formula & symmetry & functional & result \\
\hline
AlTiPt2 & Pmmm, #47 & r²SCAN & C11 227 GPa; C12 150 GPa; C13 202 GPa; C22 386 GPa; C23 109 GPa; C33 320 GPa \\
BiCaO2Cl & P2_1/m, #11 & r²SCAN & C44 46.0 GPa; C55 21.8 GPa; C66 12.8 GPa; C15 -3.7 GPa; C25 -10.8 GPa; C35 -8.1 GPa \\
Pt8La2Sb & Amm2, #38 & r²SCAN & C44 44.6 GPa; C55 61.2 GPa; C66 21.8 GPa \\
Sn2Al2SrBa2 & Immm, #71 & r²SCAN & C11 84.1 GPa; C12 15.1 GPa; C13 18.6 GPa; C22 55.8 GPa; C23 17.2 GPa; C33 63.3 GPa \\